Computed values

1. SrRhGe2Si in I4mm, #107: r²SCAN+rVV10 volume per atom 19.3 Å³/atom
2. PbHfO3/La0.5Bi0.5In0.5Lu0.5O3 interface on a (001) La0.5Bi0.5In0.5Lu0.5O3 substrate: a dielectric-dependent hybrid + SOC (remark: this method failed a lab check: barrier for electrons) conduction band offset Ec(second layer) − Ec(first layer) 0.778 eV
3. La2Pd3GaSi4 in P-4m2, #115: r2SCAN resistivity × MFP, worst axis 46.8 ×10⁻¹⁶ Ω m²
4. Ag6ZnSb in P-1, #2: r2SCAN electron occupation of the 5p subshell per antimony atom 3.9, occupied Sb 5p band center relative to the Fermi level -3.35 eV
5. Li5OsO6 in C2/m: r2SCAN G-modulus 68.9 GPa, E-modulus 166 GPa, ν 0.21, density 5.21 g/cm³, bulk modulus of elasticity 94.2 GPa, universal anisotropy index A^U 0.38
6. ZrTaZn4 in F-43m, #216: r2SCAN spectral reflectance R(λ) at 450 nm 43 %, spectral reflectance R(λ) at 550 nm 51 %, spectral reflectance R(λ) at 633 nm 53 %, spectral reflectance R(λ) at 650 nm 55 %
7. Sc4In2AlN7 in R3m, #160: BEEF-vdW average electron effective mass 0.50 mₑ
8. Bi2CoRuO8 in Cmmm, #65: r²SCAN+U electron occupation of the 4d subshell per ruthenium atom 5.7, barycentre of the filled part of the Ru 4d band referenced to the valence band edge Ev -3.88 eV, electron occupation of the 2p subshell per oxygen atom 4.9, barycentre of the filled part of the O 2p band referenced to the valence band edge Ev -3.75 eV
9. φ-AgIn2 in I4/mcm, #140: r2SCAN compression modulus 61 GPa
10. Cu2GaAlO4 in P-3m1: r2SCAN strongest IR peak position 468 cm^-1, band strength A of the most intense IR absorption 1919 km/mol, combined IR intensity of all vibrational modes 4762 km/mol, highest LO frequency of the IR-active modes 849 cm^-1
11. Ti3TaC2 in P6_3/mmc, #194, neutral titanium antisite on the tantalum site (Ti_Ta), 48-atom cell: PBEsol N(E) within ~0.4 eV of EF 0.603 states/eV per atom
12. SrMgPF in P4/nmm, #129: rev-vdW-DF2 average electron effective mass 0.44 mₑ
13. KAgZrSeS2 in P21/m: r2SCAN b-axis hole mass mh,b 0.35 mₑ, effective hole mass 2° away from the [101] direction 1.2 mₑ, effective hole mass 7° away from the [10−1] direction 13 mₑ
14. BaRuGa3 in Pm-3m: r2SCAN G-modulus 47.2 GPa, E-modulus 119 GPa, ν 0.26, density 6.58 g/cm³, bulk modulus of elasticity 82.0 GPa, universal anisotropy index A^U 1.9
15. Rb3YCl6 in R-3, #148, on the lattice of Rb3YBr6: r2SCAN (remark: without LO-TO splitting) ω_max(Γ) 240 cm^-1
16. Ba2IrF8 in C2/m: r²SCAN shifted to the HSE06 gap long-wavelength limit of the optical refractive index n∞ 1.55, clamped-ion dielectric permittivity ε(∞) 2.40, refractive index n (λ = 589 nm) 1.57, static electronic birefringence 0.055, refractive-index anisotropy at 589 nm 0.070, photon energy hν at the 1 per micron onset of direct absorption 3.28 eV
17. tellurite (tellurium dioxide), (100) facet: r2SCAN surface ionization energy 6.13 eV
18. La8Rh3IrAu4 in R-3m, #166: r2SCAN heat of formation -0.83 eV per atom
19. amorphous Si0.6La0.4O1.8 on a 1L-MoS2 substrate: r2SCAN (remark: a learned potential made the glass; this method failed its lab check) mass density of the insulator 4.076 g/cm³, relative permittivity of the insulating film at optical frequencies 2.962
20. ScV2Al4 in I4/mmm, #139: r2SCAN perceptual lightness L* 79, CIE a* -5, b* 6, C*ab 8
21. 8-manganese tetraphosphide in C2/c, #15: r2SCAN average electron effective mass 1.50 mₑ
22. NaPdPu2S4 in Cmcm: r2SCAN occupied S 3p band center relative to the Fermi level -3.33 eV
23. BaCu2Se2 in I4/mmm, #139: r2SCAN compression modulus 62 GPa
24. Ba2Pd2As in C2/m: r²SCAN+rVV10 heat of formation -0.81 eV per atom